Simulation summary

Tl2PbMnBr6 (R-3) by r2SCAN+U+rVV10 shifted to the HSE06 gap -> refractive index at 589 nm (across c) 2.26, refractive index at 589 nm (along c) 2.17
CeNiV2O8 (No. 164) by r2SCAN+U shifted to the HSE06 gap -> refractive index at 589 nm (across c) 2.15, refractive index at 589 nm (along c) 2.30
Ac2UO6 (No. 71) by r2SCAN shifted to the HSE06 gap -> refractive index at 589 nm (along a) 2.36, refractive index at 589 nm (along b) 2.32, refractive index at 589 nm (along c) 2.34
Mg2MnSbO6 (P21/m) by r2SCAN+U shifted to the HSE06 gap -> refractive index at 589 nm (at 15° from a) 1.93, refractive index at 589 nm (at 20° from c) 2.08, refractive index at 589 nm (along b) 2.10
CsSrPSe4 (No. 11) by r2SCAN+rVV10 shifted to the HSE06 gap -> refractive index at 589 nm (at 51° from c) 2.24, refractive index at 589 nm (along b) 2.34, refractive index at 589 nm (at 31° from a) 2.34
Bi2Sn2S5 (No. 164) by r2SCAN shifted to the HSE06 gap+SOC -> refractive index at 589 nm (across c) 3.98, refractive index at 589 nm (along c) 4.12
lead(II) oxalate (No. 2) by r2SCAN+rVV10 shifted to the HSE06 gap -> refractive index at 589 nm (at 32° from c) 1.82, refractive index at 589 nm (at 19° from a) 1.94, refractive index at 589 nm (at 12° from b) 2.03
silicon monophosphide (No. 164) by r2SCAN+rVV10 shifted to the HSE06 gap -> refractive index at 589 nm (across c) 3.35, refractive index at 589 nm (along c) 3.07
Hg2TeO3 (Pma2) by r2SCAN+rVV10 shifted to the HSE06 gap -> refractive index at 589 nm (along a) 2.40, refractive index at 589 nm (along b) 2.51, refractive index at 589 nm (along c) 2.43
Mn3GeS7 (No. 1) by r2SCAN+rVV10 shifted to the HSE06 gap -> refractive index at 589 nm (at 41° from c) 3.15, refractive index at 589 nm (at 27° from a) 3.65, refractive index at 589 nm (at 27° from b) 4.30
Ba2TmCu3O6 (No. 123) by r2SCAN shifted to the HSE06 gap -> refractive index at 589 nm (across c) 2.43, refractive index at 589 nm (along c) 2.00
C6H13FO5 (No. 4) by r2SCAN+rVV10 shifted to the HSE06 gap -> refractive index at 589 nm (nearly perpendicular to the ab plane) 1.55, refractive index at 589 nm (at 6° from a) 1.57, refractive index at 589 nm (along b) 1.58
Ca3Y3AgS8 (No. 166) by r2SCAN shifted to the HSE06 gap -> refractive index at 589 nm (across c) 2.50, refractive index at 589 nm (along c) 2.44
disodium dichromate (No. 2) by r2SCAN shifted to the HSE06 gap -> refractive index at 589 nm (at 50° from a) 1.95, refractive index at 589 nm (at 40° from c) 2.06, refractive index at 589 nm (at 31° from b) 2.08
CsKGeSe2S (No. 12) by r2SCAN+rVV10 shifted to the HSE06 gap -> refractive index at 589 nm (along b) 2.12, refractive index at 589 nm (at 4° from a) 2.17, refractive index at 589 nm (nearly perpendicular to the ab plane) 2.26
C7H2ClF3O2 (P21/c) by r2SCAN+rVV10 shifted to the HSE06 gap -> refractive index at 589 nm (at 44° from a) 1.46, refractive index at 589 nm (at 28° from c) 1.91, refractive index at 589 nm (along b) 2.01